DFT results

With DFT-r2SCAN, we obtain for a-Ca-Al-Si-O (cation ratio Ca:Al:Si = 36:33:31) (remark: a learned potential made the glass) a DC dielectric constant of 8.469.

With HISS, we obtain for V(W)^{×} (site 3 of 3) in W5Ta (No. 12) (calculated in a cell of 36 atoms) a density of states within about 0.4 eV of the Fermi energy of 0.356 states/eV per atom.

Calculations on In6As5N (P31m) (+1% biaxial strain in the (10-10) plane) with CHGNet 0.3.0+D3(BJ) (machine-learned potential) yield a softest optical mode frequency at q = 0 (negative if unstable) of 17.48 1/cm.

Calculations on Cu2Pt4Rh3 (No. 12) with DFT-r2SCAN yield a reflectance at 450 nm of 70 %, a reflectance at 550 nm of 75 %, a reflectance at 633 nm of 76 % and a reflectance at 650 nm of 77 %.

With PET-OMat-S (machine-learned potential), we obtain for MoNi2Ag (P4/mmm) an E_form of 0.09 eV atom⁻¹.

With r²SCAN+rVV10, we obtain for a single copper impurity atom in PtTe (No. 166) (remark: it replaces Pt; with a chemical potential of -0.08 eV for the replaced atom) an enthalpy of dissolution of the solute from its elemental form of 0.93 eV.

With HSE06+SOC, we obtain for InMg2CuSe4 (No. 8) a Seebeck coefficient α at 600 K without doping of -584 uV/K and a Seebeck coefficient α at 900 K without doping of -398 uV/K.

Calculations on a (1 0 -1) slab of NiHf2As (No. 11) (spin polarisation off) with r²SCAN+rVV10 yield a surface energy σ of 1.95 J m⁻².

With DFT-r2SCAN, we obtain for SrCmIO6 (P-31c) an ab-plane effective electron mass of 0.62 mₑ and a me* along c of 0.76 mₑ.

Calculations on V(Sr) in Sr3As4 (No. 43) (8a site (0, 0, 0), most favorable growth conditions for the defect) with r²SCAN+rVV10 with HSE06 band edges yield a charge-state -2 formation energy (EF at the VB maximum) of 3.13 eV.

With DFT-r2SCAN, we obtain for Zn2Pt2Zr (No. 11) a Vzz at the Zr nucleus of 3.04 ×10²¹ V/m², a zirconium electric field gradient (EFG) asymmetry parameter of 0.24, a magnitude of e²qQ/h at the Zr site of 12.9 MHz and a highest NQR transition frequency for Zr of 3.84 MHz.

Calculations on ZnCa4Ba (No. 123) with DFT-r2SCAN yield a mass per unit volume of 2.54 g/cc.

Measurements on LiF2H (R-3m) find a formation enthalpy of -225.22 kcal/mol (298 K). Calculations on LiF2H (No. 194) with TM yield an E_form of -2.32 eV atom⁻¹.

With DFT-r2SCAN, we obtain for AlNb (No. 123) a distance between nearest aluminum atoms of 2.83 angstrom and a distance between nearest niobium atoms of 2.83 angstrom.

Calculations on SrSb (No. 194) with r²SCAN+rVV10 yield a Sb 5s orbital occupancy per atom of 1.8, a centre of gravity of the occupied Sb 5s states with respect to the Fermi energy of -8.41 eV, a Sb 5p orbital occupancy per atom of 4.4 and a centre of gravity of the occupied Sb 5p states with respect to the Fermi energy of -1.47 eV.

With r²SCAN+SOC, we obtain for PdCaO3 (No. 63) a hole-band spin splitting of 0.00 meV, a valence-band spin-splitting constant of 0.00 eV Å, a spin splitting of the conduction band of 0.00 meV and a conduction-band spin-splitting constant α of 0.00 eV Å.